First-principles data

1. ordered Cu2SiTe1.5Se1.5 [No. 1]: hybrid DFT (HSE06) conventional cell volume 282.5 Å³, number of atoms in the cell 12, volume per atom 23.54 Å³
2. LaIrS6 [R-3]: DFT-PBEsol unit cell volume (hexagonal axes, Z = 3) 455.5 Å³, volume per atom 18.98 Å³
3. Fr2KYI6 [No. 225]: DFT-PBEsol volume of the conventional unit cell 1959 Å³, number of formula units Z 4, volume per atom 48.97 Å³
4. Sr2HfPbO6 [No. 123]: MACE-MPA-0 (machine-learned potential) volume of the unit cell (Z = 1) 148.9 Å³, volume per atom 14.89 Å³
5. B2 LaMg [Pm-3m]: PBEsol+D3(BJ) conventional cell volume (Z = 1) 56.23 Å³
6. RuRh2Si4 [No. 98]: DFT (r2SCAN) conventional cell volume 405.2 Å³, number of formula units Z 4, volume per atom 14.47 Å³
7. RuPdNi2Si2Ge2 [No. 6]: DFT-PBEsol volume of the conventional unit cell (8 atoms) 108.2 Å³
8. K2ScRuO6 [Fm-3m]: PET-OMAD-S (machine-learned potential) cell volume V (40 atoms) 497.2 Å³
9. ordered Cs0.5K0.5Te0.5Se0.5 [No. 156]: rSCAN unit cell volume 178.4 Å³, number of atoms in the cell 4
10. ordered Cs0.25Rb0.5K0.25H [No. 123]: DFT-PBEsol unit-cell volume (8 atoms) 212.8 Å³
11. Mg3YTe4 [No. 65]: hybrid DFT (HSE06) unit cell volume 437.8 Å³, number of formula units Z 2
12. In4Ga4P2Sb5As [No. 42]: PET-OMat-S (machine-learned potential) unit cell volume 1906 Å³, number of formula units Z 4
13. TiMo2SnS8 [No. 12]: GFN1-xTB (tight binding) unit cell volume (24 atoms) 465.8 Å³
14. ordered MoSe1.5Te0.5 [No. 156]: DFT (LDA) unit cell volume (6 atoms) 124.0 Å³
15. CsCl-type PdLi [Pm-3m]: PET-MAD-S 1.6 (machine-learned potential) unit-cell volume 26.02 Å³, number of formula units Z 1
16. InGa2PSb2 [No. 44]: PET-OMat-S (machine-learned potential) volume of the unit cell (Z = 2) 345.3 Å³, volume per atom 28.78 Å³
17. Tl2Cu2SnS4 [No. 72]: DFT-PBEsol unit cell volume (36 atoms) 788.8 Å³
18. Ra3In2O6 [No. 139]: DFT (r2SCAN) unit cell volume (Z = 2) 404.6 Å³
19. La2HfVN5 [No. 36]: DFT (r2SCAN) cell volume 516.6 Å³, number of atoms in the cell 36
20. V4Pd2C3 [No. 12]: DFT (LDA) conventional cell volume (108 atoms) 1142 Å³, volume per atom 10.57 Å³
21. NaSrCrO4 [No. 11]: r2SCAN+U unit cell volume (14 atoms) 205.9 Å³
22. CuS [No. 186]: DFT-PBEsol unit cell volume (Z = 8) 269.4 Å³
23. ordered Hg0.25Cd0.75S0.25Se0.75 [No. 8]: SevenNet-0 (machine-learned potential) volume of the conventional unit cell 467.7 Å³, number of atoms in the cell 16
24. Ag2Si2O5 [No. 57]: DFT (r2SCAN) volume of the conventional unit cell 542.2 Å³, number of atoms in the cell 36
25. K2Li2TiS4 [P42/mcm]: HSEsol cell volume (Z = 2) 422.8 Å³
26. TeO2 [No. 206]: DFT (r2SCAN) unit cell volume (96 atoms) 1537 Å³
27. ordered Mg0.5Zn0.5O [No. 141]: PBEsol+D3 unit cell volume 150.6 Å³, number of atoms in the cell 16
28. Pd3Cu2In [No. 187]: DFT (LDA) cell volume (6 atoms) 85.97 Å³
29. FeCo4ZnO8 [No. 160]: DFT-PBEsol conventional cell volume (hexagonal axes) 387.7 Å³, number of atoms in the cell 42
30. WC2 [No. 180]: DFT-PBEsol cell volume V 78.59 Å³, number of atoms in the cell 9
31. ErSc [P-6m2]: PET-OMat-S (machine-learned potential) volume of the unit cell 55.44 Å³, number of formula units Z 1, volume per atom 27.72 Å³
32. Tl3Cu2PdBr8 [No. 164]: r2SCAN+U+rVV10 cell volume V 409.2 Å³, number of atoms in the cell 14